Task: estimate the r²SCAN result for hexagonal Ba₃Te₂O₉ (P6₃/mmc) (T = 300 K).
Answer: phonon frequency at 50% of cumulative κ_lat (grain size 100 nm) 70 cm^-1 and phonon frequency at 90% of cumulative κ_lat (grain size 100 nm) 331 cm^-1

Task: estimate the r²SCAN result for interstitial Ni diffusion in tetragonal ordered In₀.₅Ga₀.₅As (P4̄m2) (ordered zinc-blende, q=+1, unpaired electrons: 1) (remark: The search reached its limit of time before it had tried every likely hop, so a lower path is likelier than usual).
Answer: E_mig within the (0 0 1) plane 0.41 eV and upper bound on the 3D migration barrier 0.52 eV

Task: estimate the HSE result for osarsite (OsAsS) (P21/c).
Answer: calculated band-gap energy 1.91 eV
Experiment gives OsAsS (P21/c) a band gap of 1.3 eV.

Task: estimate the r²SCAN result for monoclinic Y₂Ag₂US₆ (yttrium silver uranium sulfide) (C2/m).
Answer: atomic volume 25.1 Å³/atom

Q: What does r²SCAN give for cubic intermetallic Rh₂NbIn (Fm3̄m)?
A: The Rh 4d electron count per atom (filled states) is 8.3, the E_F-referenced center of mass of the occupied Rh 4d partial DOS is -3.16 eV, the Nb 4d electron count per atom (filled states) is 4.0, the E_F-referenced center of mass of the occupied Nb 4d partial DOS is -3.33 eV, the In 5s electron count per atom (filled states) is 1.1 and the E_F-referenced center of mass of the occupied In 5s partial DOS is -7.18 eV.

Q: What does GGA-PBEsol give for Pb2MnWO6 (Fm-3m)?
A: The density of states within about 0.2 eV of the Fermi energy is 0.301 states/eV per atom, the spin polarisation near the Fermi level is 20.56 % and the maximum site-projected spin moment is 4.000 Bohr magnetons.

Task: estimate the r²SCAN result for the (001) surface of Zr3NbP8 (Pm).
Answer: γ_surf 1.17 J/m²

Task: estimate the r²SCAN+rVV10 result for monoclinic iridium(IV) fluoride (IrF₄) (P2₁/c).
Answer: convex hull distance ΔE_hull 32 meV atom⁻¹, E_coh 3.79 eV per atom, volumetric mass density 7.42 g/cc, SOC-corrected formation energy -1.592 eV per atom and atomization energy per atom with SOC 3.67 eV per atom